{"compound": "tetragonal barium gallium telluride (BaGa2Te4)", "space_group": "I422, #97", "system": "elements: metals", "method": "r2SCAN+rVV10", "remark": "another defect is cheaper", "lowest formation energy of an AB + BA antisite defect pair [eV]": 3.81}
{"compound": "rhombohedral MgCo2Sn4 intermetallic", "space_group": "R-3m, #166", "method": "r2SCAN", "C_abs/V of a small sphere in water (400–700 nm) [μm²/μm³]": 15, "C_abs/V of a small sphere in water (700–1350 nm) [μm²/μm³]": 6.8}